Formula	Symmetry	Case	Theory	Remark	Sommerfeld coefficient γ [mJ/(mol K²)]	expt.
2H-niobium(IV) selenide (NbSe2)	-	-1% [11-20] uniaxial strain	PBEsol+DMFT	-	8.268	unstrained NbSe2 (P63/mmc): Sommerfeld coefficient = 20.49 mJ/(mol K²)
CoAu2AgIn	P3m1	-	PBEsol+DMFT	-	38.980	-
Ti2NiZn5	#139	-	PBEsol+DMFT	-	17.856	-
Cu3InS6	#65	-	PBEsol+DMFT	-	11.00	-
HfNbSe2Te2	#164	at the lattice parameters of HfTiSe2Te2	PBEsol+DMFT	-	11.004	-
Ru2Ir9Co	#123	-	PBEsol+DMFT	-	27.64	-
BaTi2HfO6	#123	-	PBEsol+DMFT	-	16.18	-
TiVGe	#129	-	PBEsol+DMFT	-	5.412	-
H2V2O5	C2/m	-	PBEsol+DMFT	-	48.546	-
Co2Al2Si	#164	-	PBEsol+DMFT	-	8.885	-
RuIrNi3Al5	#99	-	PBEsol+DMFT	-	11.68	-
Mg2NiAg	#123	-	PBEsol+DMFT	-	4.948	-
CrB	Cmcm	+4.5% shear strain between [001] and [100]	PBEsol+DMFT	-	4.100	-
Co7Ir	#139	-	PBEsol+DMFT	-	311.92	-
WHfMo2S8	#187	-	PBEsol+DMFT	-	2.16	-
Fe3CoAl2In2	#99	2/2 superlattice	PBEsol+DMFT	-	128.88	-
MgNi3(0001) surface	#194	film thickness 6.2 Å	PBEsol+DMFT	-	67.04	-
Cr2In	#139	-	PBEsol+DMFT	-	9.903	-
SrCo2Ga2	-	(100) film, about 10 Å thick	PBEsol+DMFT	-	23.780	-
CaF2-type cobalt disilicide (CoSi2)	-	under biaxial strain of -1% in the (001) plane	PBEsol+DMFT	-	2.580	unstrained CoSi2 (Fm-3m): Sommerfeld coefficient = 3.69 mJ/(mol K²) (low-temperature specific heat)
IrNiSi4	#166	-	PBEsol+DMFT	-	3.216	-
Pb2CuAuO4	#123	at the lattice parameters of Ba2CuAuO4	PBEsol+DMFT	doubtful: the run may have ended in a false, metastable or unconverged electronic or spin state	12.408	-
RhSn2	#140	under biaxial strain of +1% in the (110) plane	PBEsol+DMFT	-	3.024	-
TaMoCN	#31	at the lattice parameters of TaNbCN	PBEsol+DMFT	-	5.376	-